r2SCAN run on Rh2Cu (P-3m1) finished: orbital-resolved DOS at EF for Rh 4d (eV⁻¹ per Rh atom) = 1.26, orbital-resolved DOS at EF for Cu 3d (eV⁻¹ per Cu atom) = 0.27